First-principles data

ScMg2Pd3 intermetallic (Cmmm, no. 65) / r2SCAN / Sc 3d partial density of states at the Fermi level per eV per Sc atom 0.62 / Pd 4d partial density of states at the Fermi level per eV per Pd atom 0.19
Sr10Nb5O14N5 (C2/m, no. 12) / r2SCAN / Sr 4d partial density of states at the Fermi level per eV per Sr atom 0.015 / Nb 4d partial density of states at the Fermi level per eV per Nb atom 0.29 / O 2p partial density of states at the Fermi level per eV per O atom 0.008 / N 2p partial density of states at the Fermi level per eV per N atom 0.038
La3P2Te (Immm, no. 71) / r²SCAN+rVV10 / La 5d partial density of states at the Fermi level per eV per La atom 0.49 / La 4f partial density of states at the Fermi level per eV per La atom 0.068 / P 3p partial density of states at the Fermi level per eV per P atom 0.063 / Te 5s partial density of states at the Fermi level per eV per Te atom 0.002 / Te 5p partial density of states at the Fermi level per eV per Te atom 0.057
thorium gold silicide (ThAuSi) (P-6m2, no. 187) / r2SCAN / Th 6d partial density of states at the Fermi level per eV per Th atom 1.52 / Th 5f partial density of states at the Fermi level per eV per Th atom 0.24 / Au 5d partial density of states at the Fermi level per eV per Au atom 0.13 / Si 3p partial density of states at the Fermi level per eV per Si atom 0.15
Hf3FeAl3Ge2 (P-62m) / r2SCAN / Hf 5d partial density of states at the Fermi level per eV per Hf atom 0.88 / Fe 3d partial density of states at the Fermi level per eV per Fe atom 0.99 / Al 3p partial density of states at the Fermi level per eV per Al atom 0.17 / Ge 4s partial density of states at the Fermi level per eV per Ge atom 0.011 / Ge 4p partial density of states at the Fermi level per eV per Ge atom 0.090
Sr4Pd3Zn intermetallic (Pmm2, no. 25) / r2SCAN / Sr 4d partial density of states at the Fermi level per eV per Sr atom 0.50 / Pd 4d partial density of states at the Fermi level per eV per Pd atom 0.11 / Zn 3d partial density of states at the Fermi level per eV per Zn atom 0.005
Mg5Au2Ga intermetallic (Pbam, no. 55) / r2SCAN / Au 5d partial density of states at the Fermi level per eV per Au atom 0.033 / Ga 4s partial density of states at the Fermi level per eV per Ga atom 0.046 / Ga 4p partial density of states at the Fermi level per eV per Ga atom 0.41
Hf4ZnC2P (P-6m2) / r2SCAN / Hf 5d partial density of states at the Fermi level per eV per Hf atom 0.62 / Zn 3d partial density of states at the Fermi level per eV per Zn atom 0.023 / C 2p partial density of states at the Fermi level per eV per C atom 0.11 / P 3p partial density of states at the Fermi level per eV per P atom 0.22
ordered Ta0.75Nb0.25Zn2 (P3m1, no. 156) / r2SCAN / Ta 5d partial density of states at the Fermi level per eV per Ta atom 0.75 / Nb 4d partial density of states at the Fermi level per eV per Nb atom 0.80 / Zn 3d partial density of states at the Fermi level per eV per Zn atom 0.013
ordered Ba3SbI1.5Br0.5 (C2/m, no. 12) / r²SCAN+rVV10 / Ba 5d partial density of states at the Fermi level per eV per Ba atom 0.70 / Sb 5s partial density of states at the Fermi level per eV per Sb atom 0.001 / Sb 5p partial density of states at the Fermi level per eV per Sb atom 0.067 / I 5p partial density of states at the Fermi level per eV per I atom 0.032 / Br 4p partial density of states at the Fermi level per eV per Br atom 0.026
Ti2PdPtCu2In2 (P-4m2, no. 115) / r2SCAN / Ti 3d partial density of states at the Fermi level per eV per Ti atom 1.18 / Pd 4d partial density of states at the Fermi level per eV per Pd atom 0.13 / Pt 5d partial density of states at the Fermi level per eV per Pt atom 0.24 / Cu 3d partial density of states at the Fermi level per eV per Cu atom 0.15 / In 5s partial density of states at the Fermi level per eV per In atom 0.013 / In 5p partial density of states at the Fermi level per eV per In atom 0.23
Y2MnIr3 intermetallic (P63/mmc, no. 194) / r2SCAN / Y 4d partial density of states at the Fermi level per eV per Y atom 0.53 / Mn 3d partial density of states at the Fermi level per eV per Mn atom 0.50 / Ir 5d partial density of states at the Fermi level per eV per Ir atom 0.56